Simulation summary

PBEsol run on (131) TiReB3 surface (Cmcm, #63) finished: work function = 4.78 eV